RbDyZnTe3 [Cmcm]
functional: r²SCAN+rVV10 shifted to the HSE06 gap
remark: 4f levels left out
calculated offset of the absorption onset above the band gap: 0.20 eV
direct absorption edge (α = 10 μm⁻¹): 2.84 eV
α_direct at λ = 589 nm: 0.0054 per μm
η_max of an ideal 0.5 μm thick solar cell (direct transitions only): 15.0 %